Calculated properties

With DFT (r2SCAN), we obtain for cadmium(II) telluride (CdTe) [No. 62] a cell volume of 279.2 Å³, a number of atoms in the cell of 8 and a volume per atom of 34.90 Å³.

With DFT-PBEsol, we obtain for Nb4Ge4BiSb3 [No. 107] a cell volume V of 455.2 Å³ and a number of atoms in the cell of 24.

With DFT (r2SCAN), we obtain for C14 LuMg2 [P63/mmc] a unit cell volume (Z = 4) of 296.6 Å³ and a volume per atom of 24.72 Å³.

With DFT (r2SCAN), we obtain for Mg4BeSi10O25 [Ccc2] a unit-cell volume (Z = 4) of 2210 Å³.